formula; symmetry; method; result
ZrPbGeTe; P4/nmm; r2SCAN; "cell volume V (8 atoms) 207.7 Å³; volume per atom 25.96 Å³"
NbVNi6; P-6m2; SevenNet-l3i5 (machine-learned potential); "unit cell volume (Z = 1) 93.52 Å³; volume per atom 11.69 Å³"
rock-salt AgBr; Fm-3m; PBE; cell volume (Z = 4) 199.0 Å³
barium zirconium niobium oxide Ba3Zr2Nb2O12; R-3m; PBEsol; cell volume V (hexagonal axes, 57 atoms) 820.0 Å³
yttrium silver selenide YAgSe2; Pmm2; optB88-vdW; unit cell volume (Z = 1) 94.75 Å³
intermetallic Au2AgPd3In2; C222; SevenNet-l3i5 (machine-learned potential); "volume of the unit cell (16 atoms) 283.4 Å³; volume per atom 17.71 Å³"
lutetium gallium oxide LuGaO3; P63cm; r2SCAN+rVV10; "volume of the unit cell 351.0 Å³; number of atoms in the cell 30"
FeCo2Sn3; Cmmm; PBEsol; "volume of the conventional unit cell 199.3 Å³; number of atoms in the cell 12"